Calculated properties

Br<sub>4</sub>CuTl<sub>2</sub> (space group P4/mmm)
functional: r2SCAN+U+rVV10
unit-cell volume (Z = 1): 233.0 Å³

CoO<sub>6</sub>Y<sub>3</sub> (space group Cmc2<sub>1</sub>)
functional: r2SCAN+U
conventional cell volume: 530.4 Å³
number of atoms in the cell: 40
volume per atom: 13.26 Å³